LaMgAgGe2 in I-4m2 by r2SCAN → La 5d contribution to N(EF) in states per eV per La atom 1.19, La 4f contribution to N(EF) in states per eV per La atom 0.17, Ag 4d contribution to N(EF) in states per eV per Ag atom 0.11, Ge 4s contribution to N(EF) in states per eV per Ge atom 0.11, Ge 4p contribution to N(EF) in states per eV per Ge atom 0.39